DFT results

compound & space group & functional & remark & twist of the spin spiral [° per nm] \\
\hline
Cu₃FeGaRh₃O₉ & No. 156 & r²SCAN+U & with a gain too small to trust & 771 \\